DFT results

Task: estimate the r2SCAN result for cubic As1 Rh1 Ti1 in #216.
Answer: ωLO,max 304 1/cm

Task: estimate the PBEsol result for orthorhombic Hf1 O1 Ti2 in #65.
Answer: electrical resistivity at 300 K 22.9 micro-ohm cm

Q: What does r2SCAN give for rhombohedral Al8 La3 Sr1 in #160?
A: The incompressibility is 65 GPa.

Task: estimate the r2SCAN+rVV10 result for FrNa2P in Pmmn.
Answer: electron effective mass along c 0.12 m₀, effective mass of electrons along the crystallographic a axis 0.14 m₀ and electron effective mass along the b axis 0.16 m₀

Q: What does r2SCAN and HSE06 give for rhombohedral Ba3 O9 Rh2 in #167?
A: The ε_inf is 5.58, the lattice contribution to the static dielectric constant is 11.6, the real part of the refractive index is 2.36, the birefringence Δn is 0.203, the electronic zero-frequency reflectivity R(0) is 0.164 and the electronic polarizability is 28.9 Å³ per formula unit.

Q: What does PBEsol give for B7N6As in R3m?
A: The ΔHf is -0.90 eV atom⁻¹.

Task: estimate the r2SCAN result for trigonal Al1 Ga3 Se3 Te1 in #156 (at 4 GPa).
Answer: calculated E_gap 0.71 eV

Task: estimate the PET-OMAD-S (machine-learned potential) result for Sr2CuO2I in R-3m.
Answer: atomic volume 23.2 A^3/atom

Task: estimate the r2SCAN+rVV10 shifted to the HSE06 gap result for monoclinic C8H12N2NiO4S2 in #4.
Answer: refractive index at 589 nm for light polarized at 38° to a 1.66, index of refraction along b at a wavelength of 589 nm 1.69 and refractive index at 589 nm at 39° to the c axis 1.77

Q: What does r2SCAN+rVV10 give for tetragonal Cd2 Se1 Te1 in #115?
A: The bulk/shear modulus ratio is 3.47, the longitudinal acoustic velocity is 3.41 km s⁻¹, the sound velocity vT (shear mode) is 1.55 km s⁻¹, the mean sound velocity vm is 1.75 km s⁻¹, the T_Debye is 165 K and the amorphous limit of the lattice thermal conductivity is 0.36 W/m-K.

Task: estimate the r2SCAN+rVV10 result for rhombohedral Ba8 Br4 N3 P1 in #166.
Answer: VB1–VB2 splitting 0.00 eV

Q: What does r2SCAN give for Na2Er2B2TeO10 in P21/c (at 300 K)?
A: The lattice thermal conductivity κL is 3.5 W/m-K, the lattice contribution to thermal conductivity in the isotopically pure limit is 3.5 W/m-K, the lattice thermal conductivity at a crystallite size of 100 nm is 2.5 W/m-K, the phononic thermal diffusivity is 1.4 mm²/s, the constant-volume volumetric heat capacity ρc_v is 2.46 MJ/(m³ K) and the Cv-weighted anharmonic phonon linewidth as % of frequency is 2.4.